According to r2SCAN, monoclinic PtGe₂ in P2₁/c has a small-sphere absorption in water over the 400–700 nm range of 14 μm²/μm³ and a small-sphere absorption in water over the 700–1350 nm range of 5.8 μm²/μm³. According to r2SCAN, rhombohedral Ba₃Bi(BO₃)₃ in R3̄ has a NN B–O separation of 1.36 Å, a NN Bi–O separation of 2.35 Å and a NN Ba–O separation of 2.65 Å. At the r2SCAN+U shifted to the HSE06 gap level, tetragonal Rb₂CuNiCl₆ in I4/mmm shows a computed energy difference ΔE (absorption onset minus band gap) of 0.28 eV, a direct absorption onset at α = 10 μm⁻¹ of 2.69 eV, a linear absorption coefficient (direct transitions, 589 nm) of 0.00 per μm and an ideal solar cell efficiency for a 0.5 μm thick absorber with direct absorption only of 8.9 %. At the r2SCAN with spin–orbit coupling level, trigonal Ge₂Sb₂Te₅ (remark: The undoped crystal's own electrons and holes change the coefficient by 10 μV/K or more up to 10¹⁸ per cm³ at 300 K, up to 10¹⁹ at 600 K and up to 10²⁰ at 900 K, and the second set's often at heavier doping and lower temperature too. Those values hang on the gap, and on giving electrons and holes the same relaxation time. r2SCAN usually makes a gap too narrow. HSE06 gives these bands a gap of 0.25 eV) shows a σ/τ (undoped, 600 K) of 1.2 ×10¹⁸ per Ω m s. At the r2SCAN level, trigonal LiTiTe₂ in P3̄m1 shows a K/μ of 1.51, a longitudinal sound velocity of 3.73 km/s, a shear sound velocity of 2.21 km/s, a Debye sound velocity v_D of 2.45 km/s, a Debye temperature of 253 K and a minimum lattice contribution to the thermal conductivity of 0.55 W m-1 K-1. According to r2SCAN+rVV10 with HSE06 band edges, carbon incorporated on the antimony sublattice in monoclinic InAl₂Sb₃ in Cc (site 4a at 0.13 0.26 0.87) has a trap level E_t − E_v (0/-) of 0.03 eV and a trap depth E_c − E_t (0/-) of 1.59 eV. According to r2SCAN, tetragonal Mg₂Zn₂SeTe₃ in P4̄m2 has a V/N of 29 Å³ per atom. According to r2SCAN, BaMoO3(SeO3) in P21/c has a hole effective mass along [100] of 1.7 m_0, a b-axis hole effective mass of 9.2 m_0 and an out-of-plane hole effective mass (⊥ ab) of 38 m_0.